Computed values

Crystal	Space group	Method	Remark	Result
LiBaTe2	P4/nmm	PBE	-	conventional cell volume (8 atoms) 257.4 Å³
Pt-Ir-Co compound PtIrCo	P3m1	LDA	not the ground state	conventional cell volume (3 atoms) 39.39 Å³